{"formula": "C2PSnTi4", "sg": "P-6m2, #187", "xc": "DFT (PBEsol)", "unit cell volume [Å³]": 107.2, "number of formula units Z": 1}
{"formula": "In2Ni3PdZr2", "sg": "P-4m2, #115", "xc": "DFT (PBEsol)", "unit cell volume (Z = 1) [Å³]": 126.0, "volume per atom [Å³]": 15.74}
{"formula": "CsAuZnTe2", "sg": "Cmme", "xc": "DFT (PBEsol)", "unit cell volume (Z = 4) [Å³]": 666.6}
{"formula": "ordered Sn0.5Ge0.5", "sg": "P63mc, #186", "xc": "DFT (PBE)", "unit cell volume (4 atoms) [Å³]": 119.8}
{"formula": "orthorhombic InS", "xc": "vdW-DF-cx", "unit cell volume (8 atoms) [Å³]": 182.9}
{"formula": "AsEuISr", "sg": "R3m, #160", "xc": "PET-OMat-S (machine-learned potential)", "unit cell volume (hexagonal axes) [Å³]": 422.4, "number of atoms in the cell": 12, "volume per atom [Å³]": 35.20}
{"formula": "LuGaB2O6", "sg": "R-3", "xc": "r2SCAN meta-GGA", "unit cell volume (hexagonal axes) [Å³]": 297.4, "number of formula units Z": 3}
{"formula": "Hf3Nb2Te10", "sg": "P-3m1, #164", "xc": "PBE+D3(BJ)", "unit cell volume [Å³]": 400.6, "number of atoms in the cell": 15, "volume per atom [Å³]": 26.71}
{"formula": "PtS2Se2Zr", "sg": "Pm, #6", "xc": "r2SCAN+D3(BJ)", "unit cell volume (Z = 1) [Å³]": 132.0}
{"formula": "AgCd2Se4Tl", "sg": "Pmn21, #31", "xc": "r2SCAN+rVV10", "unit cell volume (Z = 2) [Å³]": 457.1, "volume per atom [Å³]": 28.57}
{"formula": "BaCaO6Zr2", "sg": "P4/mmm, #123", "xc": "rigid-ion Morse (force field)", "unit cell volume (10 atoms) [Å³]": 143.9}
{"formula": "rock-salt BN", "xc": "DFT (PBE)", "unit cell volume (8 atoms) [Å³]": 43.22, "volume per atom [Å³]": 5.403}
{"formula": "As2LaPt2", "sg": "I4/mmm, #139", "xc": "DFT (PBEsol)", "unit cell volume [Å³]": 197.3, "number of atoms in the cell": 10, "volume per atom [Å³]": 19.73}
{"formula": "Cs4SSe4Te", "sg": "Cm, #8", "xc": "HSE06 hybrid DFT", "unit cell volume [Å³]": 811.8, "number of formula units Z": 2}
{"formula": "VNb2TaC4", "sg": "Pmmm", "xc": "r2SCAN+D3(BJ)-ATM", "unit cell volume (8 atoms) [Å³]": 85.25}
{"formula": "BaSr2Sb2", "sg": "P-3m1", "xc": "DFT (PBE)", "unit cell volume (Z = 1) [Å³]": 215.5, "volume per atom [Å³]": 43.09}